| Crystal | Functional | Remark | Vibrational thermal conductivity at 300 K [W/(m K)] |
|---|---|---|---|
| amorphous Fe52P25Co23 | r2SCAN meta-GGA | a learned potential made the glass; this method failed its lab check | 0.82 |
| amorphous Co83B12Cr5 | r2SCAN meta-GGA | a learned potential made the glass; some cells are partly ordered; this method failed its lab check | 0.96 |
| Co<sub>60</sub>Fe<sub>21</sub>Nb<sub>12</sub>Ta<sub>7</sub> glass | r2SCAN meta-GGA | a learned potential made the glass; this method failed its lab check | 0.79 |
| B<sub>12</sub>Co<sub>77</sub>P<sub>11</sub> glass | r2SCAN meta-GGA | a learned potential made the glass; this method failed its lab check | 0.89 |
| Co<sub>75</sub>Ga<sub>6</sub>Hf<sub>19</sub> glass | r2SCAN meta-GGA | a learned potential made the glass; this method failed its lab check | 0.63 |
| amorphous Co62P24Si14 | r2SCAN meta-GGA | a learned potential made the glass; this method failed its lab check | 0.77 |
| Co<sub>76</sub>Cr<sub>12</sub>P<sub>12</sub> glass | r2SCAN meta-GGA | a learned potential made the glass; this method failed its lab check | 0.89 |